Simulation summary

BaIn4Ge2 (P4_2/mnm) / r2SCAN / states at the Fermi level: 0.37 per eV per atom
LiBiMgO4 (Imma) / HSE06 / calculated band gap: 2.64 eV
Ag3US4 (P2/c) / r2SCAN / volume: 20.4 Å³ per atom
ScInCl4 (Pbcn) / r2SCAN+rVV10 / mean Bader basin volume (Sc): 9.7 Å³ / mean Bader basin volume (In): 32.1 Å³ / mean Bader basin volume (Cl): 32.7 Å³